Calculations on amorphous As29Si22Ge19Se30 with r²SCAN+rVV10 (remark: a learned potential made the glass) yield a vibrational entropy at 300 K of 4.11 k_B per atom and a zero-point energy per atom of 35.5 meV atom⁻¹.
Calculations on amorphous 51.5Al2O3–33.3MgO–15.2SiO2 (mol%) with r²SCAN+rVV10 (remark: a learned potential made the glass) yield a vibrational entropy at 300 K of 1.65 k_B per atom and a zero-point energy per atom of 89.6 meV atom⁻¹.
With r²SCAN+rVV10, we obtain for amorphous Al68Hf27La5 oxide (remark: a learned potential made the glass) a vibrational entropy at 300 K of 1.92 k_B per atom and a zero-point energy per atom of 81.7 meV atom⁻¹.
Calculations on amorphous 58.7Al2O3–41.3SrO (mol%) with r²SCAN+rVV10 (remark: a learned potential made the glass) yield a vibrational entropy at 300 K of 2.03 k_B per atom and a zero-point energy per atom of 81.6 meV atom⁻¹.
With r²SCAN+rVV10, we obtain for amorphous 64.9ZrO2–27HfO2–8.1Al2O3 (mol%) (remark: a learned potential made the glass) a vibrational entropy at 300 K of 2.20 k_B per atom and a zero-point energy per atom of 71.0 meV atom⁻¹.
With r²SCAN+rVV10, we obtain for a-Si45N39C16 (2.666 g/cc) (remark: a learned potential made the glass) a vibrational entropy at 300 K of 1.29 k_B per atom and a zero-point energy per atom of 103 meV atom⁻¹.
Calculations on amorphous 66.7SiO2–26.7B2O3–6.7P2O5 (mol%) with r²SCAN+rVV10 (remark: a learned potential made the glass) yield a vibrational entropy at 300 K of 1.67 k_B per atom and a zero-point energy per atom of 114 meV atom⁻¹.
Calculations on a-La40O60 with r²SCAN+rVV10 (remark: a learned potential made the glass) yield a vibrational entropy at 300 K of 3.33 k_B per atom and a zero-point energy per atom of 45.8 meV atom⁻¹.
Calculations on a-Hf0.78Si0.22O0.8N0.8 with r²SCAN+rVV10 (remark: a learned potential made the glass) yield a vibrational entropy at 300 K of 2.27 k_B per atom and a zero-point energy per atom of 76.5 meV atom⁻¹.
Calculations on amorphous 52.9ZrO2–19.1La2O3–16.9Nb2O5–11Y2O3 (mol%) with r²SCAN+rVV10 (remark: a learned potential made the glass) yield a vibrational entropy at 300 K of 2.51 k_B per atom and a zero-point energy per atom of 63.9 meV atom⁻¹.
Calculations on amorphous 59.1Al2O3–22.7La2O3–18.2SrO (mol%) with r²SCAN+rVV10 (remark: a learned potential made the glass) yield a vibrational entropy at 300 K of 2.19 k_B per atom and a zero-point energy per atom of 77.1 meV atom⁻¹.
With r²SCAN+rVV10, we obtain for amorphous 50SiO2-25TiO2-25ZrO2 (mol%) (remark: a learned potential made the glass) a vibrational entropy at 300 K of 1.94 k_B per atom and a zero-point energy per atom of 88.1 meV atom⁻¹.
With r²SCAN+rVV10, we obtain for a-C67B28Si5 (2.778 g/cc) (remark: a learned potential made the glass) a vibrational entropy at 300 K of 0.722 k_B per atom and a zero-point energy per atom of 145 meV atom⁻¹.
With r²SCAN+rVV10, we obtain for a-B69N31 (2.935 g/cc) (remark: a learned potential made the glass) a vibrational entropy at 300 K of 0.684 k_B per atom and a zero-point energy per atom of 139 meV atom⁻¹.
Calculations on a-As30S70 with r²SCAN+rVV10 (remark: a learned potential made the glass) yield a vibrational entropy at 300 K of 4.05 k_B per atom and a zero-point energy per atom of 39.0 meV atom⁻¹.
With r²SCAN+rVV10, we obtain for amorphous 81SiO2–10.1P2O5–8.9Al2O3 (mol%) (remark: a learned potential made the glass; the cells have voids) a vibrational entropy at 300 K of 1.71 k_B per atom and a zero-point energy per atom of 104 meV atom⁻¹.
Calculations on amorphous 31.6La2O3–57.9HfO2–10.5ZrO2 (mol%) with r²SCAN+rVV10 (remark: a learned potential made the glass) yield a vibrational entropy at 300 K of 2.78 k_B per atom and a zero-point energy per atom of 58.7 meV atom⁻¹.
With r²SCAN+rVV10, we obtain for amorphous 60.1SiO2–16.8La2O3–13.3Nb2O5–9.8Bi2O3 (mol%) (remark: a learned potential made the glass) a vibrational entropy at 300 K of 2.39 k_B per atom and a zero-point energy per atom of 78.8 meV atom⁻¹.
Calculations on amorphous 57.5TiO2–27.6SiO2–7.5La2O3–7.5Nb2O5 (mol%) with r²SCAN+rVV10 (remark: a learned potential made the glass) yield a vibrational entropy at 300 K of 2.12 k_B per atom and a zero-point energy per atom of 79.1 meV atom⁻¹.
Calculations on amorphous Zn43Sn40Hf17 oxide with r²SCAN+rVV10 (remark: a learned potential made the glass) yield a vibrational entropy at 300 K of 2.57 k_B per atom and a zero-point energy per atom of 64.2 meV atom⁻¹.
With r²SCAN, we obtain for Mg61Ta32Ni7 amorphous alloy (remark: a learned potential made the glass; the alloy has partly unmixed; some cells are partly ordered) a vibrational entropy at 300 K of 4.09 k_B per atom and a zero-point energy per atom of 31.5 meV atom⁻¹.
Calculations on amorphous 50Al2O3-28Y2O3-13Sc2O3-9La2O3 (mol%) with r²SCAN+rVV10 (remark: a learned potential made the glass) yield a vibrational entropy at 300 K of 2.09 k_B per atom and a zero-point energy per atom of 75.6 meV atom⁻¹.
Calculations on a-Sb28Si20Te30Se22 with r²SCAN+rVV10 (remark: a learned potential made the glass) yield a vibrational entropy at 300 K of 5.08 k_B per atom and a zero-point energy per atom of 28.2 meV atom⁻¹.
Calculations on amorphous Ge29Sb20Se51 with r²SCAN+rVV10 (remark: a learned potential made the glass) yield a vibrational entropy at 300 K of 5.04 k_B per atom and a zero-point energy per atom of 25.1 meV atom⁻¹.